[r²SCAN+D3(BJ)] ordered MoS0.5Se1.5 (space group Pmn2_1): formation energy = -0.82 eV/atom
[dielectric-dependent PBE0] 4H-SiC/a-Ti0.7Sr0.3O1.24N0.31 interface (remark: a learned potential made the glass): calculated insulator gap = 4.259 eV